DFT results

With r²SCAN, we obtain for Hg1 Mg1 Se4 Zn2 [Ama2, no. 40] a cell volume of 804.5 Å³ and a number of formula units Z of 4.
With MACE-MPA-0 (machine-learned potential), we obtain for Al2 B2 W1 [Imm2, no. 44] a unit cell volume (10 atoms) of 124.3 Å³ and a volume per atom of 12.43 Å³.
With PET-OMAD-S (machine-learned potential), we obtain for vacancy-ordered double perovskite Cs2TeCl6 a cell volume V of 1138 Å³ and a number of atoms in the cell of 36.
With r²SCAN, we obtain for F4 Ge1 K2 [Cmcm, no. 63] a cell volume of 524.2 Å³ and a number of atoms in the cell of 28.
With MACE-MPA-0 (machine-learned potential), we obtain for Ca1 Te1 [P6_3/mmc, no. 194] a unit-cell volume of 132.8 Å³ and a number of formula units Z of 2.
With GGA-PBE, we obtain for S2 Se2 Te1 Zn5 [I-4m2, no. 119] a unit cell volume of 465.4 Å³ and a number of formula units Z of 2.
With PW91, we obtain for Cu1 Ga1 Ni1 Pd1 [F-43m, no. 216] a unit cell volume (16 atoms) of 210.1 Å³ and a volume per atom of 13.13 Å³.
With r²SCAN, we obtain for Sc2AgZn [Pmma] a unit cell volume of 154.0 Å³, a number of formula units Z of 2 and a volume per atom of 19.26 Å³.
Calculations on Ca1 Cu2 Ge1 S2 Se2 [C2, no. 5] with GGA-PBEsol yield a volume of the unit cell (16 atoms) of 344.8 Å³.
Calculations on Bi1 Cl1 Mo1 O4 [P2_1/m, no. 11] with r2SCAN+D4 yield a unit cell volume of 225.0 Å³ and a number of atoms in the cell of 14.
Calculations on Ca1 Pt7 Si2 Sr2 [R-3m, no. 166] with r²SCAN yield a unit-cell volume (hexagonal axes) of 672.8 Å³, a number of formula units Z of 3 and a volume per atom of 18.69 Å³.
With PET-OMat-S (machine-learned potential), we obtain for Co1 Fe1 Ni1 Pt1 [P4mm, no. 99] a cell volume V of 49.90 Å³ and a number of formula units Z of 1.
With r2SCAN+rVV10, we obtain for Br1 Cd1 [P-3m1, no. 164] a unit cell volume (4 atoms) of 121.9 Å³.
Calculations on Fe1 K2 O6 Se2 [R-3m, no. 166] with GGA-PBEsol yield a cell volume (hexagonal axes) of 490.0 Å³ and a number of atoms in the cell of 33.
Calculations on In4 Ni1 Pd5 [C2/m, no. 12] with r2SCAN+rVV10 yield a unit cell volume (20 atoms) of 365.7 Å³ and a volume per atom of 18.29 Å³.
With r2SCAN+D3(BJ)-ATM, we obtain for Na5Li3S4 [Pm] a conventional cell volume of 221.3 Å³, a number of atoms in the cell of 12 and a volume per atom of 18.44 Å³.